Computed values

Ga3O3(PO4) [R3m], Zn on Ga's site by r2SCAN with HSE06 band edges (remark: further charges may be stable) => acceptor level (0/-) above E_v 1.88 eV, acceptor level (0/-) below E_c 3.56 eV
Ca2Cu2Sn [Cmmm], on the lattice of Y2Cu2Sn by DFT (r2SCAN) => min. optical phonon freq. at Γ (imag. as negative) 91.69 cm⁻¹
La2Ir4SnSi3 [P-4m2] by DFT (r2SCAN) => N(E_F) 0.42 per eV per atom
Ba3Pt8In [R3m] by DFT (r2SCAN) => σ_abs/V for a small spherical nanoparticle in water at λ = 400–700 nm 14 μm²/μm³, σ_abs/V for a small spherical nanoparticle in water at λ = 700–1350 nm 4.3 μm²/μm³
Ti2Cr3Si4 [P21/c] by DFT (r2SCAN) => number of electrons in occupied 3d states per Ti atom 3.0, occupied Ti 3d band centre relative to E_F -2.24 eV, number of electrons in occupied 3d states per Cr atom 5.4, occupied Cr 3d band centre relative to E_F -2.20 eV, number of electrons in occupied 3p states per Si atom 2.9, occupied Si 3p band centre relative to E_F -4.04 eV
P63mc BeO(11-20) on P42/mnm MnF2(100) by r2SCAN+rVV10 with HSE06 band edges => valence band discontinuity ΔE_v (positive if higher in BeO) -1.35 eV, conduction band discontinuity ΔE_c (positive if higher in BeO) 3.42 eV
Pd5In3 on top of SiGe(001) by DFT (r2SCAN) => interface energy per unit area 0.61 J/m²
H2Xe [R-3m], no spin by r2SCAN+rVV10 => computed smallest direct gap 3.16 eV
Rb2PbPdF6 [Fm-3m] by DFT (r2SCAN) => net magnetization 0.00 μ_B/atom
MgZnS2 [P3m1], at 300 K by DFT (r2SCAN) => ω at 50% κ_ph accumulation 53 cm⁻¹, ω at 90% κ_ph accumulation 133 cm⁻¹
BaAl11 [I41/amd] by DFT (r2SCAN) => rigidity modulus 30.7 GPa, Young's modulus (Y) 80.3 GPa, Poisson coefficient 0.31, density 3.18 g/cm^3, B 70.1 GPa, A^U 0.08
C6H18FeHgN4Sb2Se5 [P-1] by r2SCAN+rVV10 => convex hull distance ΔE_hull 80 meV/atom, crystal binding energy relative to isolated atoms 3.78 eV per atom, density 3.77 g/cm^3, SOC-corrected formation energy -0.210 eV per atom
La3InO6 [Cmc21] by G0W0@r2SCAN => offset of the lowest direct bandgap above the fundamental bandgap in one-shot GW before excitonic corrections 0.09 eV
Pm2Se3 [Pnma] by DFT (r2SCAN) => density 6.63 g/cm^3, energy above the convex hull of competing phases -83 meV/atom
Ga2TeSe [P63mc] by DFT (LDA) => direction-averaged hole mass m_h (harmonic mean) 0.129 m_e
SrYNO [P4/mmm] by MACE-MPA-0 (machine-learned potential) => bulk modulus B_0 110 GPa